{"compound": "monoclinic Sr2ZnWO6", "system": "at a temperature of 600 K", "method": "r²SCAN", "κL along a [W/(m·K)]": 1.8, "b-axis lattice thermal conductivity [W/(m·K)]": 1.7, "c-axis phonon thermal conductivity kph [W/(m·K)]": 1.7}
{"compound": "orthorhombic FeIn2TeO8", "space_group": "Cmmm, no. 65", "system": "at a temperature of 300 K", "method": "r2SCAN+U", "κL along a [W/(m·K)]": 14, "b-axis lattice thermal conductivity [W/(m·K)]": 8.4, "c-axis phonon thermal conductivity kph [W/(m·K)]": 12}
{"compound": "monoclinic Mg6SeS5", "space_group": "C2/m, no. 12", "system": "at a temperature of 300 K", "method": "r²SCAN", "κ_lat [W/(m·K)]": 6.3, "κ_lat without phonon-isotope scattering [W/(m·K)]": 6.4, "lattice contribution to the thermal conductivity with 100 nm grains [W/(m·K)]": 3.9, "lattice thermal diffusivity (D_lat) [mm²/s]": 3.0, "volumetric specific heat at constant volume [MJ/(m³ K)]": 2.08, "heat-capacity-weighted anharmonic linewidth-to-frequency ratio in percent": 1.7}
{"compound": "cubic RhSbSe", "space_group": "P213, no. 198", "system": "at a temperature of 600 K", "method": "r²SCAN", "κ_lat [W/(m·K)]": 7.8, "κ_lat without phonon-isotope scattering [W/(m·K)]": 8.0, "lattice contribution to the thermal conductivity with 100 nm grains [W/(m·K)]": 5.2, "lattice thermal diffusivity (D_lat) [mm²/s]": 3.8, "volumetric specific heat at constant volume [MJ/(m³ K)]": 2.03, "heat-capacity-weighted anharmonic linewidth-to-frequency ratio in percent": 0.62}
{"compound": "tetragonal DyBi2O4Cl", "space_group": "P4/mmm, no. 123", "system": "at a temperature of 600 K", "method": "r²SCAN", "κL along a [W/(m·K)]": 4.5, "b-axis lattice thermal conductivity [W/(m·K)]": 4.5, "c-axis phonon thermal conductivity kph [W/(m·K)]": 0.68}
{"compound": "tetragonal MgAs2O4", "space_group": "P42/mbc, no. 135", "system": "at a temperature of 600 K", "method": "r²SCAN", "κL along a [W/(m·K)]": 2.5, "b-axis lattice thermal conductivity [W/(m·K)]": 2.5, "c-axis phonon thermal conductivity kph [W/(m·K)]": 5.3}
{"compound": "orthorhombic MnSc2TeO8", "space_group": "Cmmm, no. 65", "system": "at a temperature of 300 K", "method": "r2SCAN+U", "κ_lat [W/(m·K)]": 21, "κ_lat without phonon-isotope scattering [W/(m·K)]": 22, "lattice contribution to the thermal conductivity with 100 nm grains [W/(m·K)]": 12, "lattice thermal diffusivity (D_lat) [mm²/s]": 8.0, "volumetric specific heat at constant volume [MJ/(m³ K)]": 2.69, "heat-capacity-weighted anharmonic linewidth-to-frequency ratio in percent": 1.0}
{"compound": "trigonal Sm2O2(CN2)", "space_group": "P-3m1, no. 164", "system": "at a temperature of 300 K", "method": "r²SCAN", "κL along a [W/(m·K)]": 11, "b-axis lattice thermal conductivity [W/(m·K)]": 11, "c-axis phonon thermal conductivity kph [W/(m·K)]": 5.3}
{"compound": "orthorhombic CaO2", "space_group": "Pna21, no. 33", "system": "at a temperature of 300 K", "method": "r²SCAN", "κL along a [W/(m·K)]": 8.0, "b-axis lattice thermal conductivity [W/(m·K)]": 8.6, "c-axis phonon thermal conductivity kph [W/(m·K)]": 7.0}
{"compound": "orthorhombic CdSnSbP", "space_group": "I212121, no. 24", "system": "at a temperature of 600 K", "method": "r2SCAN+rVV10", "κL along a [W/(m·K)]": 2.3, "b-axis lattice thermal conductivity [W/(m·K)]": 2.8, "c-axis phonon thermal conductivity kph [W/(m·K)]": 2.2}
{"compound": "C-type Tm2Si2O7", "system": "at a temperature of 600 K", "method": "r²SCAN", "κL along a [W/(m·K)]": 5.3, "b-axis lattice thermal conductivity [W/(m·K)]": 3.2, "c-axis phonon thermal conductivity kph [W/(m·K)]": 4.2}
{"compound": "tetragonal Cu2InAlS4", "space_group": "I-42m, no. 121", "system": "at a temperature of 300 K", "method": "r²SCAN", "κ_lat [W/(m·K)]": 6.7, "κ_lat without phonon-isotope scattering [W/(m·K)]": 6.8, "lattice contribution to the thermal conductivity with 100 nm grains [W/(m·K)]": 2.6, "lattice thermal diffusivity (D_lat) [mm²/s]": 3.6, "volumetric specific heat at constant volume [MJ/(m³ K)]": 1.88, "heat-capacity-weighted anharmonic linewidth-to-frequency ratio in percent": 2.9}
{"compound": "Ba3Te2Se", "space_group": "P-3m1", "system": "at 600 K", "method": "r2SCAN+rVV10", "κ_lat [W/(m·K)]": 2.3, "κ_lat without phonon-isotope scattering [W/(m·K)]": 2.3, "lattice contribution to the thermal conductivity with 100 nm grains [W/(m·K)]": 1.9, "lattice thermal diffusivity (D_lat) [mm²/s]": 2.3, "volumetric specific heat at constant volume [MJ/(m³ K)]": 1.01, "heat-capacity-weighted anharmonic linewidth-to-frequency ratio in percent": 2.7}
{"compound": "trigonal MnGeTeO6", "space_group": "P-31c, no. 163", "system": "at a temperature of 300 K", "method": "r2SCAN+U", "κ_lat [W/(m·K)]": 11, "κ_lat without phonon-isotope scattering [W/(m·K)]": 11, "lattice contribution to the thermal conductivity with 100 nm grains [W/(m·K)]": 6.7, "lattice thermal diffusivity (D_lat) [mm²/s]": 4.0, "volumetric specific heat at constant volume [MJ/(m³ K)]": 2.63, "heat-capacity-weighted anharmonic linewidth-to-frequency ratio in percent": 1.2}
{"compound": "tetragonal Ag2MnInSe4", "space_group": "I-4, no. 82", "system": "at a temperature of 300 K", "method": "r2SCAN+rVV10", "remark": "metallic, and in good metals electrons carry most of the heat; the lattice part leaves out scattering by electrons, so may be too high", "κL along a [W/(m·K)]": 0.90, "b-axis lattice thermal conductivity [W/(m·K)]": 0.90, "c-axis phonon thermal conductivity kph [W/(m·K)]": 0.91}
{"compound": "weberite-type Nd3NbO7", "space_group": "Pnma, no. 62", "system": "at a temperature of 300 K", "method": "r²SCAN", "κL along a [W/(m·K)]": 3.0, "b-axis lattice thermal conductivity [W/(m·K)]": 2.5, "c-axis phonon thermal conductivity kph [W/(m·K)]": 2.2}
{"compound": "Bi4Se3S3", "space_group": "Pmc21", "system": "at 300 K", "method": "r2SCAN+rVV10", "κ_lat [W/(m·K)]": 0.99, "κ_lat without phonon-isotope scattering [W/(m·K)]": 0.99, "lattice contribution to the thermal conductivity with 100 nm grains [W/(m·K)]": 0.81, "lattice thermal diffusivity (D_lat) [mm²/s]": 0.66, "volumetric specific heat at constant volume [MJ/(m³ K)]": 1.50, "heat-capacity-weighted anharmonic linewidth-to-frequency ratio in percent": 4.0}
{"compound": "orthorhombic BaSi6N8", "space_group": "Imm2, no. 44", "system": "at a temperature of 300 K", "method": "r²SCAN", "κ_lat [W/(m·K)]": 22, "κ_lat without phonon-isotope scattering [W/(m·K)]": 23, "lattice contribution to the thermal conductivity with 100 nm grains [W/(m·K)]": 12, "lattice thermal diffusivity (D_lat) [mm²/s]": 11, "volumetric specific heat at constant volume [MJ/(m³ K)]": 2.01, "heat-capacity-weighted anharmonic linewidth-to-frequency ratio in percent": 0.49}
{"compound": "monoclinic ThTe3", "space_group": "P21/m, no. 11", "system": "at a temperature of 300 K", "method": "r2SCAN+rVV10", "κL along a [W/(m·K)]": 2.2, "b-axis lattice thermal conductivity [W/(m·K)]": 2.9, "c-axis phonon thermal conductivity kph [W/(m·K)]": 0.55}
{"compound": "Ca3Mn2Ge3O12", "space_group": "I41/a", "system": "at 600 K", "method": "r2SCAN+U", "κL along a [W/(m·K)]": 2.2, "b-axis lattice thermal conductivity [W/(m·K)]": 2.2, "c-axis phonon thermal conductivity kph [W/(m·K)]": 1.9}
{"compound": "hexagonal AuRhO2", "space_group": "P63/mmc, no. 194", "system": "at a temperature of 600 K", "method": "r²SCAN", "κL along a [W/(m·K)]": 32, "b-axis lattice thermal conductivity [W/(m·K)]": 32, "c-axis phonon thermal conductivity kph [W/(m·K)]": 24}
{"compound": "AgIn5S8", "space_group": "P-42m", "system": "at 600 K", "method": "r2SCAN+rVV10", "κ_lat [W/(m·K)]": 1.1, "κ_lat without phonon-isotope scattering [W/(m·K)]": 1.1, "lattice contribution to the thermal conductivity with 100 nm grains [W/(m·K)]": 0.87, "lattice thermal diffusivity (D_lat) [mm²/s]": 0.66, "volumetric specific heat at constant volume [MJ/(m³ K)]": 1.61, "heat-capacity-weighted anharmonic linewidth-to-frequency ratio in percent": 6.2}
{"compound": "Sr2OTe", "space_group": "P4/nmm", "system": "at 600 K", "method": "r2SCAN+rVV10", "κ_lat [W/(m·K)]": 2.2, "κ_lat without phonon-isotope scattering [W/(m·K)]": 2.2, "lattice contribution to the thermal conductivity with 100 nm grains [W/(m·K)]": 1.9, "lattice thermal diffusivity (D_lat) [mm²/s]": 1.4, "volumetric specific heat at constant volume [MJ/(m³ K)]": 1.52, "heat-capacity-weighted anharmonic linewidth-to-frequency ratio in percent": 4.8}
{"compound": "Cs2TiGe3O9", "space_group": "P63/m", "system": "at 300 K", "method": "r²SCAN", "κL along a [W/(m·K)]": 1.7, "b-axis lattice thermal conductivity [W/(m·K)]": 1.7, "c-axis phonon thermal conductivity kph [W/(m·K)]": 2.6}